NiFe2SiO6 (No. 61) by r²SCAN+U → conventional cell volume 881.6 Å³, number of atoms in the cell 80
Cd5SSe2Te2 (Cm) by HSE06 → conventional cell volume 611.9 Å³, number of formula units Z 2
Sr2IrPtIn4 (No. 38) by HSE06 → conventional cell volume 391.5 Å³, number of atoms in the cell 16, volume per atom 24.47 Å³
zinc-blende ZnSe (No. 216) by r2SCAN → conventional cell volume (Z = 4) 182.1 Å³, volume per atom 22.76 Å³
RbK4CuBi2 (No. 166) by PBEsol+D3 → conventional cell volume (hexagonal axes) 860.0 Å³, number of atoms in the cell 24
Cu2CdSnTe4 (Aem2) by PBEsol (remark: doubtful: it relaxed to a cell whose proportions differ from the given one's by over 8%) → conventional cell volume 946.1 Å³, number of formula units Z 4
MgLiCuSnS4 (I-4) by PBEsol → conventional cell volume (16 atoms) 335.0 Å³
In2NP (No. 115) by revPBE → conventional cell volume 86.68 Å³, number of atoms in the cell 4